* Mg₂MnF₆ (#136): r2SCAN+U, with HSE06's ε∞ frequency of the highest optical mode at the Γ point (LO–TO splitting included) 586 cm^-1, birefringence in the static limit 0.19
* CoTiTa₂O₈ (#12): r2SCAN+U, with HSE06's ε∞ frequency of the highest optical mode at the Γ point (LO–TO splitting included) 852 cm^-1